First-principles data

Crystal & Method & Remark & Result \\
\hline
dimolybdenum carbide (111) [Pbcn]/Sr3SiO(010) [Pnma] & r2SCAN+rVV10 & this method failed a lab check: work of separation & work of separation 2.22 J/m² \\
Zr3O(0001) [R-3c]/zirconium(0001) [P6_3/mmc] & r2SCAN+rVV10 & - & work of separation 4.10 J/m²; shortest distance across 3.16 Å; contact potential 0.0237 eV \\
indium monoselenide (0001) [P6_3/mmc]/Ag2BaSnSe4(010) [I222] & r2SCAN+rVV10 & - & work of separation 0.205 J/m²; shortest distance across 3.48 Å; interface dipole -0.0683 eV \\
NdMg2(110) [Fd-3m]/HfPdSn(110) [F-43m] & r2SCAN+rVV10 & this method failed a lab check: work of separation & work of separation 2.53 J/m² \\
silver(111) [Fm-3m]/lanthanum(111) [Fm-3m] & r2SCAN+rVV10 & - & work of separation 2.20 J/m²; shortest distance across 3.01 Å; contact potential 1.14 eV \\
tantalum dioxide (110) [P4_2/mnm]/titanium monoboride (001) [Pnma] & r2SCAN+rVV10 & - & work of separation 3.14 J/m²; shortest distance across 1.61 Å; contact potential 1.06 eV \\
Sr3BiN(110) [Pm-3m]/cadmium selenide (110) [F-43m] & r2SCAN+rVV10 & - & work of separation 1.21 J/m²; shortest distance across 2.11 Å \\
Ca3VN3(001) [Cmcm]/manganese dioxide (101) [P4_2/mnm] & r2SCAN+rVV10 & - & work of separation 3.13 J/m²; shortest distance across 1.89 Å; interface dipole -2.96 eV \\
silicon nitride (10-10) [P6_3/m]/germanium(110) [Fd-3m] & r2SCAN+rVV10 & - & work of separation 2.12 J/m²; shortest distance across 1.90 Å; interface dipole 1.47 eV \\
silver(111) [Fm-3m]/BiCuS2(001) [Pnma], lattice match 3 & r2SCAN+rVV10 & this method failed a lab check: work of separation & work of separation 0.891 J/m² \\
P6/mmm TaB2(0001) on F-43m ZnSe(110) & r2SCAN+rVV10 & this method failed a lab check: work of separation & work of separation 2.34 J/m² \\
MgO2H2(0001) [P-3m1]/gallium arsenide (111)B [F-43m] & r2SCAN+rVV10 & - & work of separation 0.729 J/m²; shortest distance across 2.00 Å; interface dipole -3.95 eV \\
ThGe(100) [Fm-3m]/hafnium oxide (100) [Pca2_1] & r2SCAN+rVV10 & this method failed a lab check: work of separation & work of separation 1.51 J/m² \\
titanium nitride (100) [Fm-3m]/hafnium oxide (100) [P4_2/nmc] & r2SCAN+rVV10 & this method failed a lab check: work of separation & work of separation 1.46 J/m² \\
molybdenum(100) [Im-3m]/barium zinc oxysulfide (010) [Cmcm] & r2SCAN+rVV10 & this method failed a lab check: work of separation & work of separation 1.52 J/m² \\
Fe3Al2Si4(001) [Cmcm]/copper gallium telluride (103) [I-42d] & r2SCAN+rVV10 & this method failed a lab check: work of separation & work of separation 2.13 J/m² \\
aluminum(100) [Fm-3m]/neodymium monoselenide (100) [Fm-3m] & r2SCAN+rVV10 & - & work of separation 1.42 J/m²; shortest distance across 3.07 Å; contact potential 1.74 eV \\
boron subphosphide (10-11) [R-3m]/zinc orthostannate (010) [Imma] [spinel (110)] & r2SCAN+rVV10 & - & work of separation 3.34 J/m²; shortest distance across 1.46 Å; interface dipole 1.92 eV \\
Fd-3m Si(110) on Pnma YAlO3(001) & r2SCAN+rVV10 & - & work of separation 2.08 J/m²; shortest distance across 1.77 Å; interface dipole 2.30 eV \\
Cmc21 ZrGeTe4(010) on P-3m1 SrZn2P2(0001) & r2SCAN+rVV10 & - & work of separation 0.292 J/m²; shortest distance across 2.79 Å; interface dipole -0.401 eV \\
Sr3Sn2O7(100) [Cmcm]/Si3Ge(210) [P-4m2] [diamond structure (310)] & r2SCAN+rVV10 & - & work of separation 1.04 J/m²; shortest distance across 1.66 Å; interface dipole -3.35 eV \\
C2/m HgCdO2(11-1) on P-1 Ca2V2O7(100), fit 2 & r2SCAN+rVV10 & - & work of separation 0.790 J/m²; shortest distance across 2.29 Å; interface dipole 0.191 eV \\
silver(111) bonded to lanthanum oxyorthosilicate (100) & r2SCAN+rVV10 & this method failed a lab check: a work of adhesion's change between two substrates & work of separation 0.77 J/m²; work of adhesion (at most twice the metal's surface energy) 0.77 J/m²; contact angle 112 degrees \\
barium stannate (100) [Pm-3m]/copper(I) iodide (100) [F-43m], lattice match 2 & r2SCAN+rVV10 & - & work of separation 0.834 J/m²; shortest distance across 1.87 Å; interface dipole -0.232 eV \\
P63/mmc NiSb(0001) on Fm-3m TmN(100) & r2SCAN+rVV10 & this method failed a lab check: work of separation & work of separation 2.25 J/m² \\
titanium aluminide (101) [P4/mmm]/beryllium telluride (110) [F-43m] & r2SCAN+rVV10 & this method failed a lab check: work of separation & work of separation 1.21 J/m² \\
titanium nitride (001) bonded to palladium silicide (11−21) & r2SCAN+rVV10 & - & work of separation 1.86 J/m²; work of adhesion (at most twice the metal's surface energy) 1.86 J/m²; contact angle 88 degrees; spacing 1.95 Å \\
Ba3TiS5(001) [I4/mcm]/Ba2PdF6(100) [Cmce] & r2SCAN+rVV10 & - & work of separation 1.03 J/m²; shortest distance across 2.56 Å; interface dipole -1.30 eV \\
hafnium disulfide (0001) [P-3m1]/barium metasilicate (001) [P2_12_12_1] & r2SCAN+rVV10 & - & work of separation 0.29 J/m²; shortest distance across 2.97 Å; interface dipole 0.32 eV \\
Ni(111) on GeO2(110) (rutile structure) & r2SCAN+rVV10 & this method failed a lab check: a work of adhesion's change between two substrates & work of separation 1.58 J/m²; work of adhesion (at most twice the metal's surface energy) 1.58 J/m²; contact angle 111 degrees \\
P-3m1 Ta2C(01-11) on Fm-3m Au(110), fit 4 & r2SCAN+rVV10 & - & work of separation 2.94 J/m²; shortest distance across 2.24 Å; contact potential -0.526 eV \\
chromium germanium telluride (0001) [R-3]/SrZn2P2(0001) [P-3m1] & r2SCAN+rVV10 & - & work of separation 0.555 J/m²; shortest distance across 2.83 Å; interface dipole -0.0279 eV \\